DFT results

- CeB2C (space group R-3m, No. 166): r2SCAN Ce 5d partial density of states at the Fermi level per eV per Ce atom 0.23, Ce 4f partial density of states at the Fermi level per eV per Ce atom 1.64, B 2p partial density of states at the Fermi level per eV per B atom 0.076, C 2p partial density of states at the Fermi level per eV per C atom 0.088
- InAl3P4 (space group P-43m): r2SCAN (remark: signs depend on the cell's orientation) r41 (ionic) 0.39 pm/V
- K2AgCuCl4 (space group Imma, No. 74): r²SCAN+rVV10 E_above_hull 81 meV per atom, crystal binding energy relative to isolated atoms 3.19 eV atom⁻¹, mass density 3.15 g cm⁻³
- VMoO5 (space group P4/n, No. 85): r²SCAN+U+rVV10 number of 3d electrons per vanadium atom in filled states 3.0, vanadium 3d band centre (filled states only, valence band top at zero) -3.30 eV, number of 4d electrons per molybdenum atom in filled states 3.3, molybdenum 4d band centre (filled states only, valence band top at zero) -5.49 eV, number of 2p electrons per oxygen atom in filled states 4.7, oxygen 2p band centre (filled states only, valence band top at zero) -3.81 eV
- ZrMnPt6 (space group P4/mmm, No. 123): r2SCAN magnitude of the Mn quadrupole coupling constant 3.72 MHz, highest-frequency Mn NQR line 1.12 MHz
- Pd4Al3Ge (space group R3, No. 146): r2SCAN interband imaginary permittivity ε″ at 3 eV 15, interband imaginary permittivity ε″ at 5 eV 7.0
- gamma-TiCu (space group P4/nmm, No. 129), +2.4% biaxial strain in the (100) plane: PBEsol softest optical mode frequency at q = 0 (negative if unstable) 176.9 cm-1
- VFe4Pd (space group F-43m): r2SCAN EFG Vzz (V) 0.00 ×10²¹ V/m², EFG Vzz (Fe) -7.44 ×10²¹ V/m², EFG asymmetry parameter η at the Fe site 0.00, EFG Vzz (Pd) 0.00 ×10²¹ V/m²